Calculated properties

* tetragonal Sn5Sb2Te8 (I4/mmm, no. 139): r²SCAN+rVV10 net moment 0.00 μB per formula unit
* BaCuSi (P213): r2SCAN net moment 0.00 μB per formula unit
* rhombohedral Ta2MnAl3 (R-3m, no. 166): r2SCAN net moment 0.00 μB per formula unit
* YbAl3(BO3)4 (R32): r2SCAN (remark: the magnetic order is undecided) net moment 1.0 μB per formula unit
* rhombohedral NaGa2H7 (R-3, no. 148): r2SCAN net moment 0.00 μB per formula unit
* NbSeF2 (P-1): r²SCAN+rVV10 net moment 0.00 μB per formula unit
* AlB2-type TiB2 (P6/mmm, no. 191): r2SCAN net moment 0.00 μB per formula unit
* orthorhombic Rb2PdTe2 (Immm, no. 71): r²SCAN+rVV10 net moment 0.00 μB per formula unit